Simulation summary

With MACE-MPA-0 (machine-learned potential), we obtain for Ti2In (P6_3/mmc) a G_VRH of 57.74 GPa, an isotropic Young's modulus in the Voigt–Reuss–Hill (VRH) scheme of 148.7 GPa, an elastic stiffness constant C11 of 204.2 GPa, an elastic stiffness constant C12 of 105.6 GPa, an elastic stiffness constant C13 of 49.38 GPa and an elastic stiffness constant C33 of 232.4 GPa.
Calculations on the Sc3AsS2 (10-10) surface (P-3m1) (9.6 Å film) with r2SCAN yield a mean nearest-neighbour distance of 2.540 angstrom, a slab thickness between the outermost nuclei of 8.483 angstrom and a smallest interatomic separation of 2.467 angstrom.
With HSE06, we obtain for Y2Cu2O2SeS (P4mm) a theoretical band gap E_g of 2.55 eV.
With WC, we obtain for Mg2Hf2Pd (I4/mmm) a DOS near E_F (about ±0.2 eV) of 0.985 states/eV per atom.
Calculations on electrons in the conduction band of CH3NH3AsO2·H2O (P2_1) with r²SCAN + spin-orbit coupling yield a S (300 K, doping 1e+18 cm⁻³) of -638 uV/K, a S (300 K, doping 1e+19 cm⁻³) of -440 uV/K, a S (300 K, doping 1e+20 cm⁻³) of -246 uV/K and a S (300 K, doping 1e+21 cm⁻³) of -69 uV/K.
With r²SCAN+U+rVV10, we obtain for Fe(AsF3)2(AsF6)2 (P21/c) a lattice vibrational free energy at 50 K of 59 meV atom⁻¹, a lattice vibrational free energy at 100 K of 56 meV atom⁻¹, a lattice vibrational free energy at 200 K of 41 meV atom⁻¹, a lattice vibrational free energy at 298 K of 19 meV atom⁻¹, a lattice vibrational free energy at 600 K of -86 meV atom⁻¹ and a lattice vibrational free energy at 1000 K of -282 meV atom⁻¹.
With MACE-MPA-0 (machine-learned potential), we obtain for Be2HgZn3O6 (P3m1) a bulk modulus K of 127 GPa.
With r2SCAN, we obtain for La2Pt2Zn (P4/mbm) a reflectivity at 450 nm of 46 %, a reflectivity at 550 nm of 45 %, a reflectivity at 633 nm of 53 % and a reflectivity at 650 nm of 54 %.
With r2SCAN, we obtain for Li4OBr2 (I4/mmm) (+2.25% uniaxial strain along [110], other dimensions held) an E(ε) − E(0) of 1.784 meV atom⁻¹ and a longitudinal stress in uniaxial tension (+) or compression (−) of 1.647 GPa.
With r2SCAN, we obtain for Ca2Ag2Ga (Immm) an average Bader volume of Ca of 15.5 Å3, an average Bader volume of Ag of 28.7 Å3 and an average Bader volume of Ga of 29.6 Å3.
Calculations on C10H13Br2N (Fdd2) with r²SCAN+rVV10 yield an average Bader volume of C of 9.9 Å3, an average Bader volume of H of 6.3 Å3, an average Bader volume of N of 10.7 Å3 and an average Bader volume of Br of 37.7 Å3.
Calculations on GaAlSb2 (P-4m2) with an independent-particle absorption spectrum (r²SCAN, shifted to HSE06's gap) yield a theoretical optical absorption edge minus bandgap of 0.22 eV, an optical birefringence at 589 nm of 0.026 and a RI at 589 nm of 4.31.
With r2SCAN, we obtain for Y2ZrPt2 (P4/mbm) a reflectivity at 450 nm of 50 %, a reflectivity at 550 nm of 54 %, a reflectivity at 633 nm of 56 % and a reflectivity at 650 nm of 56 %.
Calculations on ZrRuP (Pnma) with r2SCAN yield a magnetic moment of 0.00 μB/atom.
Calculations on CaGa2As2 (R-3m) with r2SCAN yield a single-axis rms displacement u_rms (Ca, 298 K) of 0.101 angstrom, a single-axis rms displacement u_rms (Ga, 298 K) of 0.094 angstrom and a single-axis rms displacement u_rms (As, 298 K) of 0.085 angstrom.
With r2SCAN, we obtain for BaCa2ZnO4 (Cmcm) an E_above_hull of 24 meV atom⁻¹, an E_coh per atom of 5.10 eV atom⁻¹ and a ρ_calc of 4.84 g cm⁻³.